According to DFT (r2SCAN), CdMnTe2 [P-3m1] (remark: another spin order may be lower) has a net moment of 5.00 μB/formula unit.
According to r²SCAN+U, VPu6O12 [P-1] has a magnetic moment of 29.00 μB/formula unit.
At the r²SCAN+rVV10 level, Mg2CuSe6 [P-3] (remark: the magnetic order is undecided) shows a magnetic moment of 0.52 μB per formula unit.
At the DFT (r2SCAN) level, MnYCsSe3 [Cmcm] shows a magnetic moment per formula unit of 0.00 μB.
At the r²SCAN+U+rVV10 level, NiYCsCl6 [P312] shows a net magnetic moment per formula unit of 2.00 μB.
According to DFT (PBEsol), MnFe2Co3 [P4/mmm] has a net magnetic moment of 13.56 μB/formula unit.
According to DFT (r2SCAN), InAgPu [P-6m2] (remark: the magnetic order is undecided) has a total magnetic moment of 0.00 μB/formula unit.
At the DFT (PBEsol) level, Cu2Ag2Co3 [C2/m] (remark: another spin order may be lower) shows a net magnetic moment per formula unit of 4.76 μB.
According to DFT (LDA), AlCuCoIr [F-43m] (remark: another spin order may be lower) has a total magnetic moment of 0.91 μB/formula unit.
At the r²SCAN+rVV10 level, Li2ICl [P3m1] shows a magnetic moment of 0.00 μB/formula unit.
At the LDA+U level, MnPO3 [C2/m] shows a total spin moment of 0.00 μB/formula unit.
At the mBEEF level, RuMo [Pm-3m] (remark: another spin order may be lower) shows a net magnetic moment of 1.08 μB/formula unit.
At the DFT (r2SCAN) level, IrMgH2 [P4/mmm] shows a total spin moment of 0.00 μB per formula unit.
According to r²SCAN+rVV10, Mo2SnPbS6 [Pc] has a net moment per formula unit of 0.00 μB.
At the DFT (r2SCAN) level, Pd7CaH2 [Fm-3m] shows a total magnetic moment of 0.00 μB per formula unit.
According to r²SCAN+U+rVV10, β-MoAg2O4 has a net magnetic moment of 0.00 μB per formula unit.
According to rev-vdW-DF2, Be2B3C2N7 [Cm] has a magnetic moment of 0.00 μB per formula unit.
According to r²SCAN+rVV10, Cu2YGe2 [I4/mmm] has a magnetic moment of 0.00 μB/formula unit.
At the rVV10 level, CuF [I4/mmm] shows a magnetic moment per formula unit of 0.10 μB.
According to optB86b-vdW, NiCo2Ru3 [P-3m1] (remark: another spin order may be lower) has a magnetic moment of 2.63 μB/formula unit.
At the r²SCAN+rVV10 level, BiTlLiNa [F-43m] shows a net moment per formula unit of 0.00 μB.
According to DFT (r2SCAN), SnCoLi2S4 [I-42m] (remark: another spin order may be lower) has a total magnetic moment per formula unit of 3.00 μB.
At the DFT (r2SCAN) level, Gd3Y13O24 [P1] (remark: the magnetic order is undecided) shows a magnetic moment of 7.00 μB/formula unit.
At the DFT (r2SCAN) level, Co4NiGa [P-6] shows a total magnetic moment per formula unit of 7.40 μB.
At the HSEsol level, In4Se3S2 [P2_1/m] shows a net moment of 0.00 μB/formula unit.
At the DFT (r2SCAN) level, Hg5ThRa4 [P4/mmm] shows a total spin moment of 0.00 μB per formula unit.
According to DFT (r2SCAN), HfCe2LiS5 [Cmc2_1] has a net magnetic moment of 2.26 μB per formula unit.
According to DFT (r2SCAN), Li3P7 [P63] has a magnetic moment of 0.00 μB per formula unit.
According to rev-vdW-DF2, W4N8H7 [R3m] has a magnetic moment per formula unit of 0.00 μB.
At the DFT (r2SCAN) level, ThAsBr [Pnma] shows a net magnetic moment per formula unit of 0.00 μB.
At the r²SCAN+D4 level, Sb4SiSe4 [P-3m1] shows a magnetic moment per formula unit of 0.00 μB.
According to DFT (r2SCAN), Ta2La2O7I2 [P4_2/m] has a magnetic moment of 0.00 μB per formula unit.